According to DFT (PBE), LiBeB2N3 (C2) has a cell volume V (Z = 2) of 135.8 Å³.

According to DFT (PBEsol), CaCN2 (P6_3/mmc) has a unit-cell volume of 114.6 Å³, a number of formula units Z of 2 and a volume per atom of 14.32 Å³.

At the DFT (PBEsol) level, PdSn3P4 (Amm2) shows a unit cell volume (Z = 2) of 383.8 Å³.

According to rVV10, CuFePb (P4/nmm) has a unit cell volume of 105.9 Å³ and a number of atoms in the cell of 6.

According to r2SCAN+U, Ag2CuCoO4 (P2/m) has a unit cell volume of 90.16 Å³ and a number of formula units Z of 1.

At the r2SCAN+SOC level, HgInPSe (R3m) shows a volume of the conventional unit cell (hexagonal axes) of 326.8 Å³, a number of atoms in the cell of 12 and a volume per atom of 27.23 Å³.

At the DFT (r2SCAN) level, TlAsF6 (R-3) shows a cell volume (hexagonal axes) of 363.6 Å³ and a number of atoms in the cell of 24.

At the DFT (PBEsol) level, RhB (P63/mmc) shows a unit cell volume (Z = 2) of 39.87 Å³.

According to PBEsol+D3(BJ)-ATM, NaBaIrH6 (F-43m) has a conventional cell volume of 439.0 Å³ and a number of formula units Z of 4.

At the SevenNet-l3i5+D3(BJ) (machine-learned potential) level, Cd2AsCl (R3m) shows a cell volume (hexagonal axes) of 348.7 Å³ and a number of atoms in the cell of 12.

At the PET-MAD-S 1.6 (machine-learned potential) level, SrCaF4 (P4/mmm) shows a unit cell volume of 89.09 Å³, a number of atoms in the cell of 6 and a volume per atom of 14.85 Å³.

At the DFT (r2SCAN) level, MgPbSnSe3 (P3m1) shows a unit cell volume (Z = 1) of 155.0 Å³.

At the DFT (PBEsol) level, Pb2AlTaO6 (Fm-3m) shows a unit-cell volume (Z = 4) of 479.7 Å³.

At the MACE-MPA-0 (machine-learned potential) level, Ru6CuRhAl16 (C2/m) shows a cell volume V (48 atoms) of 664.8 Å³.

According to DFT (PBEsol), InAl5N5As (P3m1) has a cell volume (Z = 1) of 153.6 Å³.

At the WC level, Ta2Nb2CN (P3m1) shows a cell volume of 81.48 Å³ and a number of atoms in the cell of 6.

According to DFT (r2SCAN), MgNiSnO4 (Imma) has a volume of the unit cell (28 atoms) of 320.0 Å³ and a volume per atom of 11.43 Å³.

According to PBE+D3(BJ), ZrPtSe2Te2 (P2/m) has a cell volume V (Z = 1) of 146.9 Å³.

According to PET-OMat-S (machine-learned potential), InGaTe2 (R-3m) has a cell volume V (hexagonal axes) of 345.8 Å³ and a number of atoms in the cell of 12.

According to DFT (PBE), face-centered cubic Ta has a unit-cell volume of 75.43 Å³, a number of atoms in the cell of 4 and a volume per atom of 18.86 Å³.

At the GFN1-xTB (tight binding) level, SiGe (Pnma) shows a unit cell volume (8 atoms) of 184.8 Å³.

According to DFT (r2SCAN), NbRu2Al (Fm-3m) has a unit-cell volume of 235.1 Å³, a number of formula units Z of 4 and a volume per atom of 14.69 Å³.

At the DFT (r2SCAN) level, BeCO3 (P2_13) shows a volume of the conventional unit cell (20 atoms) of 310.6 Å³ and a volume per atom of 15.53 Å³.

At the DFT (r2SCAN) level, GdZr6TaO16 (P1) shows a volume of the unit cell of 283.2 Å³ and a number of atoms in the cell of 24.